At the HSE06+SOC level, p-type conduction in YAgCr₂O₈ (I4̄) (remark: The holes are so heavy that they may hop rather than move in bands, which the calculation assumes) shows a Seebeck coefficient S at T = 600 K and doping concentration 1e+18 cm⁻³ of 806 μV K⁻¹, a Seebeck coefficient S at T = 600 K and doping concentration 1e+19 cm⁻³ of 608 μV K⁻¹, a Seebeck coefficient S at T = 600 K and doping concentration 1e+20 cm⁻³ of 409 μV K⁻¹ and a Seebeck coefficient S at T = 600 K and doping concentration 1e+21 cm⁻³ of 212 μV K⁻¹. At the r2SCAN level, a dilute Sb solute in eta-Mn3N2 (I4/mmm) (remark: it replaces Mn) shows a dissolution energy at saturation of 2.95 eV and a relaxation volume ΔV_rel of 8.9 Å³ per solute atom. At the rigid-ion Morse (force field) level, ordered Mg₀.₇₅Zn₀.₂₅O (R3̄m) (uniaxial [0001] strain of -1.5%) shows a strain energy of 1.793 meV per atom and a σ (uniaxial, tension positive) of -4.032 GPa. According to r²SCAN+rVV10, ordered Mg₀.₅Cd₀.₅Se (I4̄2d) has a Mg-projected ⟨ωph⟩ of 251 cm⁻¹, a Cd-projected ⟨ωph⟩ of 99 cm⁻¹ and a Se-projected ⟨ωph⟩ of 142 cm⁻¹. At the r²SCAN+rVV10 level, Pd₃PtIn₂Te₆ (P3̄m1) shows a modulus of elasticity in shear of 24.1 GPa, a Young's modulus (Y) of 62.6 GPa, a Poisson's ratio of 0.30, a mass density of 8.45 g/cm3, an incompressibility K of 49.1 GPa and an AU of 1.7. At the r²SCAN+U level, AgFeO₂ (C2/c) (at 300 kelvin) shows a frequency at 50% cumulative lattice thermal conductivity for 100 nm grains of 112 cm⁻¹ and a frequency at 90% cumulative lattice thermal conductivity for 100 nm grains of 260 cm⁻¹. At the r2SCAN level, Na₂Mg₂P₃O₉N (P2₁3) shows a bulk-to-shear modulus ratio of 1.93, a speed of sound (longitudinal) of 6.57 km/s, a transverse wave speed cT of 3.64 km/s, a Debye sound velocity vD of 4.05 km/s, a TD of 533 K and a lower limit of lattice thermal conductivity of 1.5 W/mK. According to r²SCAN+rVV10 with HSE06 band edges, tetragonal Ba₃In₂O₆(001) with a cubic NaBr(100) overlayer has an Ev(NaBr) - Ev(Ba₃In₂O₆) of -0.228 eV and an Ec(NaBr) - Ec(Ba₃In₂O₆) of 2.99 eV. At the HSE06 level, Rb₂AgO(NO₃) (P2₁) shows a calculated direct gap Eg^dir of 2.22 eV. At the HSE06+SOC level, electrons in the conduction band of SrCa₃Ti₄O₁₂ (Pm) shows a Seebeck coefficient S at T = 900 K and doping concentration 1e+18 cm⁻³ of -762 μV K⁻¹, a Seebeck coefficient S at T = 900 K and doping concentration 1e+19 cm⁻³ of -563 μV K⁻¹, a Seebeck coefficient S at T = 900 K and doping concentration 1e+20 cm⁻³ of -367 μV K⁻¹ and a Seebeck coefficient S at T = 900 K and doping concentration 1e+21 cm⁻³ of -181 μV K⁻¹. At the PBEsol level, ordered Sr₀.₂₅Ca₀.₇₅Se₂ (P2) (remark: doubtful) shows an electron effective mass m* of 0.11 m0. According to BEEF-vdW, Sc3SiC (Pm-3m) (remark: without LO-TO splitting) has a highest Γ-point phonon frequency of 554 cm⁻¹. At the r2SCAN level, Zr4NbN4 (I4/m) shows an electronic density of states near the Fermi level (within about 0.2 eV) of 0.315 states/eV per atom. At the r2SCAN level, Pt2PdIn (I-4m2) shows a mean Bader basin volume V_Bader of Pt of 17.9 Å3, a mean Bader basin volume V_Bader of Pd of 15.4 Å3 and a mean Bader basin volume V_Bader of In of 13.6 Å3. At the HSE06 level, NiAl₄Sn (P4/mmm) shows a B0 of 86 GPa. At the r²SCAN+rVV10 level, amorphous Sb₃₃Se₃₂Te₃₅ (remark: a learned potential made the glass) shows an ε∞ of 15.6 and an εs of 41.6.